DFT results

## trigonal mercuric oxide (space group P3$_2$21, #154)
LDA results
unit cell volume: 85.79 Å³
number of formula units Z: 3